At the r²SCAN shifted to the HSE06 gap level, AgTeOF₃ [P4₂/n] shows an index of refraction at 589 nm for light polarized perpendicular to the c-axis of 1.83 and a refractive index n in the crystallographic c direction at λ = 589 nm of 1.86.
At the r²SCAN+rVV10 shifted to the HSE06 gap level, ZnInSnCl5 [C2/c] shows a RI at 589 nm (close to the ab-plane normal) of 2.03, an index of refraction at 589 nm along a principal axis tilted 3° from a of 2.07 and a real part of the refractive index for E ∥ b at 589 nm of 2.09.
At the r²SCAN+U shifted to the HSE06 gap level, V₄OF₁₁ [C2] shows a real part of the refractive index for E ∥ b at 589 nm of 1.77, a n (λ = 589 nm, E at 51° to c) of 1.78 and an index of refraction at 589 nm along a principal axis tilted 34° from a of 2.72.
At the r²SCAN shifted to the HSE06 gap with spin–orbit coupling level, Rb₂PoBr₂Cl₄ [I4/m] shows an index of refraction at 589 nm for light polarized perpendicular to the c-axis of 2.09 and a refractive index n in the crystallographic c direction at λ = 589 nm of 2.34.
According to r²SCAN shifted to the HSE06 gap, Mg₇H₄As₆O₂₄ [P1̄] has an index of refraction at 589 nm along a principal axis tilted 30° from a of 1.66, a n (λ = 589 nm, E at 38° to c) of 1.68 and a 589 nm refractive index along an indicatrix axis inclined at 40° to b of 1.70.
According to r²SCAN+rVV10 shifted to the HSE06 gap, Ba8Sb4H2O [I4/mmm] has an index of refraction at 589 nm for light polarized perpendicular to the c-axis of 3.36 and a refractive index n in the crystallographic c direction at λ = 589 nm of 3.79.
At the r²SCAN+rVV10 shifted to the HSE06 gap level, ZrAg₂Cs₂S₄ [C222] shows an index of refraction along a at a wavelength of 589 nm of 2.33, a real part of the refractive index for E ∥ b at 589 nm of 2.25 and a refractive index n in the crystallographic c direction at λ = 589 nm of 2.32.
At the r²SCAN+rVV10 shifted to the HSE06 gap level, C₁₀H₄I₂O₃ [P1̄] shows an index of refraction at 589 nm along a principal axis tilted 24° from a of 1.72, a n (λ = 589 nm, E at 41° to c) of 2.25 and a 589 nm refractive index along an indicatrix axis inclined at 32° to b of 2.29.
According to r²SCAN+rVV10 shifted to the HSE06 gap, ZnCl6 [P-1] has a 589 nm refractive index along an indicatrix axis inclined at 20° to b of 1.71, an index of refraction at 589 nm along a principal axis tilted 23° from a of 1.74 and a n (λ = 589 nm, E at 26° to c) of 2.52.
According to r²SCAN+rVV10 shifted to the HSE06 gap, C16H13BF2O3 [P-1] has an index of refraction at 589 nm along a principal axis tilted 26° from a of 1.54, a 589 nm refractive index along an indicatrix axis inclined at 38° to b of 1.94 and a n (λ = 589 nm, E at 42° to c) of 2.76.
According to r²SCAN+rVV10 shifted to the HSE06 gap, PaBr2Cl2 [Cmmm] has an index of refraction along a at a wavelength of 589 nm of 1.81, a real part of the refractive index for E ∥ b at 589 nm of 1.90 and a refractive index n in the crystallographic c direction at λ = 589 nm of 2.09.
According to r²SCAN shifted to the HSE06 gap, KEuCu2F8 [I422] has an index of refraction at 589 nm for light polarized perpendicular to the c-axis of 1.55 and a refractive index n in the crystallographic c direction at λ = 589 nm of 1.59.
According to r²SCAN+U shifted to the HSE06 gap, CrVO4-type titanium(III) phosphate [Cmcm] has an index of refraction along a at a wavelength of 589 nm of 1.77, a real part of the refractive index for E ∥ b at 589 nm of 1.91 and a refractive index n in the crystallographic c direction at λ = 589 nm of 1.84.
At the r²SCAN shifted to the HSE06 gap level, La6Ge2RuS14 [P3] shows an index of refraction at 589 nm for light polarized perpendicular to the c-axis of 2.80 and a refractive index n in the crystallographic c direction at λ = 589 nm of 2.71.
According to r²SCAN+rVV10 shifted to the HSE06 gap, RbSmCdSe3 [Cmcm] has an index of refraction along a at a wavelength of 589 nm of 2.54, a real part of the refractive index for E ∥ b at 589 nm of 2.40 and a refractive index n in the crystallographic c direction at λ = 589 nm of 2.54.
According to r²SCAN+rVV10 shifted to the HSE06 gap, C₁₂H₈CdN₄O₂ [P2₁/c] has an index of refraction at 589 nm along a principal axis tilted 40° from a of 1.67, a n (λ = 589 nm, E at 37° to c) of 2.00 and a real part of the refractive index for E ∥ b at 589 nm of 2.20.
At the r²SCAN shifted to the HSE06 gap level, RbCr2RhO8 [C2/m] shows a n (λ = 589 nm, E at 5° to c) of 2.35, a real part of the refractive index for E ∥ b at 589 nm of 2.68 and a refractive index at 589 nm nearly normal to the bc plane of 2.93.
At the r²SCAN shifted to the HSE06 gap with spin–orbit coupling level, BiNa₂Cs₄P [P6̄m2] shows an index of refraction at 589 nm for light polarized perpendicular to the c-axis of 2.65 and a refractive index n in the crystallographic c direction at λ = 589 nm of 2.47.
At the r²SCAN+rVV10 shifted to the HSE06 gap level, Ag3Ru(NH3)6(CN)6·2H2O [P-1] shows a 589 nm refractive index along an indicatrix axis inclined at 57° to b of 1.72, an index of refraction at 589 nm along a principal axis tilted 29° from a of 1.74 and a n (λ = 589 nm, E at 36° to c) of 1.80.
According to r²SCAN shifted to the HSE06 gap, AlNa₃S₃ [P2₁/c] has a real part of the refractive index for E ∥ b at 589 nm of 1.96, a refractive index at 589 nm nearly normal to the bc plane of 1.97 and a n (λ = 589 nm, E at 9° to c) of 1.98.
At the r²SCAN+U shifted to the HSE06 gap level, Cr₂SrO₄ [P2₁/m] shows a refractive index at 589 nm normal to the ab plane of 2.04, a real part of the refractive index for E ∥ b at 589 nm of 2.09 and an index of refraction along a at a wavelength of 589 nm of 2.10.
At the r²SCAN shifted to the HSE06 gap level, Sn₂CaF₁₁ [Ibam] shows an index of refraction along a at a wavelength of 589 nm of 1.38, a real part of the refractive index for E ∥ b at 589 nm of 1.45 and a refractive index n in the crystallographic c direction at λ = 589 nm of 1.39.
According to r²SCAN+U shifted to the HSE06 gap, CaNiMnO(PO4)2 [Pnma] has an index of refraction along a at a wavelength of 589 nm of 1.96, a real part of the refractive index for E ∥ b at 589 nm of 1.94 and a refractive index n in the crystallographic c direction at λ = 589 nm of 1.95.
According to r²SCAN+rVV10 shifted to the HSE06 gap, CsErGeSe3 [P21/m] has a n (λ = 589 nm, E at 19° to c) of 2.52, an index of refraction at 589 nm along a principal axis tilted 42° from a of 2.64 and a real part of the refractive index for E ∥ b at 589 nm of 3.80.